formula	symmetry	method	L* value	redness (a*)	yellowness (b*)	C* value in CIELAB color space
La2ON	R-3m, #166	r²SCAN	47	70	16	72
Ba2Pd4SnBi3	P-4m2, #115	r2SCAN+rVV10	71	16	14	21
ZrCoPdZn	F-43m, #216	r²SCAN	77	-2	7	7
ScVC2	P63/mmc	r²SCAN	68	2	1	2
Ta4Nb5Pt2	C2/m, #12	r²SCAN	84	-1	5	5
Cu3SiSeS3	Cm, #8	r²SCAN	46	0.00	-12	12
LaNi4CuGa2	R-3m, #166	r²SCAN	83	-2	8	9
YPd6P4	P-6m2, #187	r²SCAN	72	3	7	8
TiCu3Zn	Cmcm, #63	r²SCAN	75	2	6	6
CaHfPt	P4/nmm, #129	r²SCAN	76	-5	16	17
Sc5Ir4Zn	P4/mmm, #123	r²SCAN	78	3	18	18
YRhGe	P-62m, #189	r²SCAN	72	-2	3	4